Calculated properties

r2SCAN gives a (21-32) slab of CaSr2O3 [P-3m1] (outermost layer CaSr2O3, subsurface CaSr2O3) a calculated E_gap at the surface of 2.91 eV.
r2SCAN+rVV10 gives a (101) slab of AlMg2AgTe4 [I-42m] (outermost layer a half layer of Ag, subsurface Te) a calculated E_gap at the surface of 1.98 eV.
r2SCAN predicts that a (110) slab of ScLiSi2O6 pyroxene [C2/c] (outermost layer O, subsurface Sc) has a calculated E_gap at the surface of 4.88 eV.
r2SCAN+rVV10 gives a (103) slab of Bi2Sr4O [I4/mmm] (outermost layer a half layer of Sr, subsurface Bi) a calculated E_gap at the surface of 0.63 eV.
r2SCAN predicts that a (001) slab of Gd2OSe2 [Pnma] (outermost layer Se, subsurface Gd, Gd, O, Se and Se) has a calculated E_gap at the surface of 1.55 eV.
r2SCAN predicts that a (11-1) slab of yttrium pentaphosphate (YP5O14) [C2/c] (outermost layer O, subsurface a half layer of O, 2 O and PO) has a calculated E_gap at the surface of 3.35 eV.
r2SCAN+rVV10 predicts that a (102) slab of BiMgBaF [P4/nmm] (outermost layer MgF, subsurface Bi) has a calculated E_gap at the surface of 1.07 eV.
r2SCAN predicts that a (100) slab of SrLiBO3 [P21/c] (outermost layer O, subsurface Li) has a calculated E_gap at the surface of 4.34 eV.
r2SCAN predicts that the (11-3) surface of NaNd2OsO6 [P21/c] (ending in O over 2 O) (remark: 4f levels left out) has a calculated E_gap at the surface of 0.75 eV.
r2SCAN predicts that the (11-1) surface of LaAgW2O8 [C2/m] (ending in O over O) has a calculated E_gap at the surface of 3.25 eV.
r2SCAN predicts that a (201) slab of C-type lanthanum(III) oxide (outermost layer O (out of 3 O), subsurface La, La, 2 O, 2 O (out of 3 O) and O) has a calculated E_gap at the surface of 2.56 eV.
r2SCAN+U gives the (110) surface of Sr2Mn2O5 [Pbam] (ending in MnO over Sr) a calculated E_gap at the surface of 0.65 eV.